When TiNi in R-3m, #166 is calculated with PET-OMat-S (machine-learned potential) (remark: doubtful: it relaxed to a cell whose proportions differ from the given one's by over 8%), the ΔE relative to P4/nmm is 203.6 meV/atom.